{"formula": "UN2", "sg": "Fm-3m", "xc": "r2SCAN with spin–orbit coupling", "spin splitting of the valence band [meV]": 0.00, "k-linear spin-splitting coefficient of the valence band [eV Å]": 0.00, "spin-splitting energy ΔE (CB) [meV]": 0.00, "spin-splitting coefficient α for conduction electrons [eV Å]": 0.00}
{"formula": "C₂₁H₁₃ClO", "sg": "P1̄", "xc": "r2SCAN with spin–orbit coupling", "spin splitting of the valence band [meV]": 0.00, "k-linear spin-splitting coefficient of the valence band [eV Å]": 0.00, "spin-splitting energy ΔE (CB) [meV]": 0.00, "spin-splitting coefficient α for conduction electrons [eV Å]": 0.00}
{"formula": "Li1 O3 Rb1 Zn2", "sg": "P4₂/mnm", "xc": "r2SCAN with spin–orbit coupling", "spin splitting of the valence band [meV]": 0.00, "k-linear spin-splitting coefficient of the valence band [eV Å]": 0.00, "spin-splitting energy ΔE (CB) [meV]": 0.00, "spin-splitting coefficient α for conduction electrons [eV Å]": 0.00}
{"formula": "C₂₈H₂₈Br₂Cd₂N₄O₁₀", "sg": "P1̄", "xc": "r2SCAN with spin–orbit coupling", "spin splitting of the valence band [meV]": 0.00, "k-linear spin-splitting coefficient of the valence band [eV Å]": 0.00, "spin-splitting energy ΔE (CB) [meV]": 0.00, "spin-splitting coefficient α for conduction electrons [eV Å]": 0.00}
{"formula": "MgSiO3", "sg": "Pbcn", "xc": "r2SCAN with spin–orbit coupling", "spin splitting of the valence band [meV]": 0.00, "k-linear spin-splitting coefficient of the valence band [eV Å]": 0.00, "spin-splitting energy ΔE (CB) [meV]": 0.00, "spin-splitting coefficient α for conduction electrons [eV Å]": 0.00}
{"formula": "N4 Sr1 W1 Zn2", "sg": "I4̄2m", "xc": "r2SCAN with spin–orbit coupling", "spin splitting of the valence band [meV]": 0.00, "k-linear spin-splitting coefficient of the valence band [eV Å]": 0.06, "spin-splitting energy ΔE (CB) [meV]": 0.00}
{"formula": "Tl2HI2", "sg": "C2/m", "xc": "r2SCAN with spin–orbit coupling", "spin splitting of the valence band [meV]": 0.00, "k-linear spin-splitting coefficient of the valence band [eV Å]": 0.00, "spin-splitting energy ΔE (CB) [meV]": 0.00, "spin-splitting coefficient α for conduction electrons [eV Å]": 0.00}
{"formula": "Bi1 F6 K2 Tl1", "sg": "R3", "xc": "r2SCAN with spin–orbit coupling", "spin splitting of the valence band [meV]": 7, "k-linear spin-splitting coefficient of the valence band [eV Å]": 0.15, "spin-splitting energy ΔE (CB) [meV]": 57, "spin-splitting coefficient α for conduction electrons [eV Å]": 0.39}
{"formula": "Br1 Cl2 Cs2 I1 Yb1", "sg": "I4mm", "xc": "r2SCAN with spin–orbit coupling", "spin splitting of the valence band [meV]": 0.00, "spin-splitting energy ΔE (CB) [meV]": 0.00}
{"formula": "Al1 Ba2 Bi1 O6", "sg": "R3̄m", "xc": "r2SCAN with spin–orbit coupling", "spin splitting of the valence band [meV]": 0.00, "k-linear spin-splitting coefficient of the valence band [eV Å]": 0.00, "spin-splitting energy ΔE (CB) [meV]": 0.00, "spin-splitting coefficient α for conduction electrons [eV Å]": 0.00}
{"formula": "Ca6AuN3Br2", "sg": "P-3m1", "xc": "r2SCAN with spin–orbit coupling", "spin splitting of the valence band [meV]": 0.00, "k-linear spin-splitting coefficient of the valence band [eV Å]": 0.00, "spin-splitting energy ΔE (CB) [meV]": 0.00, "spin-splitting coefficient α for conduction electrons [eV Å]": 0.00}
{"formula": "CsCdInBr6", "sg": "P312", "xc": "r2SCAN with spin–orbit coupling", "spin splitting of the valence band [meV]": 11, "spin-splitting energy ΔE (CB) [meV]": 0.00}
{"formula": "C16H8F4N2S2", "sg": "P21/c", "xc": "r2SCAN with spin–orbit coupling", "spin splitting of the valence band [meV]": 0.00, "k-linear spin-splitting coefficient of the valence band [eV Å]": 0.00, "spin-splitting energy ΔE (CB) [meV]": 0.00, "spin-splitting coefficient α for conduction electrons [eV Å]": 0.00}
{"formula": "CaSeO₄ (calcium selenate)", "sg": "Cmce", "xc": "r2SCAN with spin–orbit coupling", "spin splitting of the valence band [meV]": 0.00, "k-linear spin-splitting coefficient of the valence band [eV Å]": 0.00, "spin-splitting energy ΔE (CB) [meV]": 0.00, "spin-splitting coefficient α for conduction electrons [eV Å]": 0.00}
{"formula": "C1 Ca4 N4", "sg": "Pnma", "xc": "r2SCAN with spin–orbit coupling", "spin splitting of the valence band [meV]": 0.00, "k-linear spin-splitting coefficient of the valence band [eV Å]": 0.00, "spin-splitting energy ΔE (CB) [meV]": 0.00, "spin-splitting coefficient α for conduction electrons [eV Å]": 0.00}
{"formula": "Ba2 K1 O10 Ta3", "sg": "P4/mmm", "xc": "r2SCAN with spin–orbit coupling", "spin splitting of the valence band [meV]": 0.00, "k-linear spin-splitting coefficient of the valence band [eV Å]": 0.00, "spin-splitting energy ΔE (CB) [meV]": 0.00, "spin-splitting coefficient α for conduction electrons [eV Å]": 0.00}
{"formula": "AuAsOS", "sg": "P21", "xc": "r2SCAN with spin–orbit coupling", "spin splitting of the valence band [meV]": 8, "k-linear spin-splitting coefficient of the valence band [eV Å]": 0.09, "spin-splitting energy ΔE (CB) [meV]": 51}
{"formula": "As2 O7 Pd2", "sg": "C2/m", "xc": "r2SCAN with spin–orbit coupling", "spin splitting of the valence band [meV]": 0.00, "k-linear spin-splitting coefficient of the valence band [eV Å]": 0.00, "spin-splitting energy ΔE (CB) [meV]": 0.00, "spin-splitting coefficient α for conduction electrons [eV Å]": 0.00}
{"formula": "KUO3I", "sg": "P21/m", "xc": "r2SCAN with spin–orbit coupling", "spin splitting of the valence band [meV]": 0.00, "k-linear spin-splitting coefficient of the valence band [eV Å]": 0.00, "spin-splitting energy ΔE (CB) [meV]": 0.00, "spin-splitting coefficient α for conduction electrons [eV Å]": 0.00}
{"formula": "Br6 I1 Se1 Ta3", "sg": "P3m1", "xc": "r2SCAN with spin–orbit coupling", "spin splitting of the valence band [meV]": 21, "k-linear spin-splitting coefficient of the valence band [eV Å]": 0.10, "spin-splitting energy ΔE (CB) [meV]": 18, "spin-splitting coefficient α for conduction electrons [eV Å]": 0.11}
{"formula": "WTe₂ (tungsten(IV) telluride)", "sg": "P6̄m2", "xc": "r2SCAN with spin–orbit coupling", "spin splitting of the valence band [meV]": 530, "spin-splitting energy ΔE (CB) [meV]": 190}
{"formula": "K1 Ra1 S4 Ta1", "sg": "P2₁/m", "xc": "r2SCAN with spin–orbit coupling", "spin splitting of the valence band [meV]": 0.00, "k-linear spin-splitting coefficient of the valence band [eV Å]": 0.00, "spin-splitting energy ΔE (CB) [meV]": 0.00, "spin-splitting coefficient α for conduction electrons [eV Å]": 0.00}
{"formula": "B2 Ca1 Ge1 O6", "sg": "R3̄", "xc": "r2SCAN with spin–orbit coupling", "spin splitting of the valence band [meV]": 0.00, "k-linear spin-splitting coefficient of the valence band [eV Å]": 0.00, "spin-splitting energy ΔE (CB) [meV]": 0.00, "spin-splitting coefficient α for conduction electrons [eV Å]": 0.00}
{"formula": "C₁₅H₁₈Cl₂O₃", "sg": "P1̄", "xc": "r2SCAN with spin–orbit coupling", "spin splitting of the valence band [meV]": 0.00, "k-linear spin-splitting coefficient of the valence band [eV Å]": 0.00, "spin-splitting energy ΔE (CB) [meV]": 0.00, "spin-splitting coefficient α for conduction electrons [eV Å]": 0.00}
{"formula": "B1 Ba1 Li1 O3", "sg": "P2₁/c", "xc": "r2SCAN with spin–orbit coupling", "spin splitting of the valence band [meV]": 0.00, "k-linear spin-splitting coefficient of the valence band [eV Å]": 0.00, "spin-splitting energy ΔE (CB) [meV]": 0.00, "spin-splitting coefficient α for conduction electrons [eV Å]": 0.00}
{"formula": "I6 Rb4 Yb1", "sg": "R3̄c", "xc": "r2SCAN with spin–orbit coupling", "spin splitting of the valence band [meV]": 0.00, "k-linear spin-splitting coefficient of the valence band [eV Å]": 0.00, "spin-splitting energy ΔE (CB) [meV]": 0.00, "spin-splitting coefficient α for conduction electrons [eV Å]": 0.00}
{"formula": "CsAtF", "sg": "I4/mmm", "xc": "r2SCAN with spin–orbit coupling", "spin splitting of the valence band [meV]": 0.00, "k-linear spin-splitting coefficient of the valence band [eV Å]": 0.00, "spin-splitting energy ΔE (CB) [meV]": 0.00, "spin-splitting coefficient α for conduction electrons [eV Å]": 0.00}
{"formula": "Ba2 Cd1 Ce1 S5", "sg": "Cmc2₁", "xc": "r2SCAN with spin–orbit coupling", "spin splitting of the valence band [meV]": 0.00, "spin-splitting energy ΔE (CB) [meV]": 2}
{"formula": "TcBr₂ (technetium(II) bromide)", "sg": "C2/m", "xc": "r2SCAN with spin–orbit coupling", "spin splitting of the valence band [meV]": 0.00, "k-linear spin-splitting coefficient of the valence band [eV Å]": 0.00, "spin-splitting energy ΔE (CB) [meV]": 0.00, "spin-splitting coefficient α for conduction electrons [eV Å]": 0.00}
{"formula": "Na2SiP2", "sg": "Ibam", "xc": "r2SCAN with spin–orbit coupling", "spin splitting of the valence band [meV]": 0.00, "k-linear spin-splitting coefficient of the valence band [eV Å]": 0.00, "spin-splitting energy ΔE (CB) [meV]": 0.00, "spin-splitting coefficient α for conduction electrons [eV Å]": 0.00}
{"formula": "MgSiF6·6H2O", "sg": "P21/c", "xc": "r2SCAN with spin–orbit coupling", "spin splitting of the valence band [meV]": 0.00, "k-linear spin-splitting coefficient of the valence band [eV Å]": 0.00, "spin-splitting energy ΔE (CB) [meV]": 0.00, "spin-splitting coefficient α for conduction electrons [eV Å]": 0.00}
{"formula": "Ba2 Cs2 O6 Te1", "sg": "C2/m", "xc": "r2SCAN with spin–orbit coupling", "spin splitting of the valence band [meV]": 0.00, "k-linear spin-splitting coefficient of the valence band [eV Å]": 0.00, "spin-splitting energy ΔE (CB) [meV]": 0.00, "spin-splitting coefficient α for conduction electrons [eV Å]": 0.00}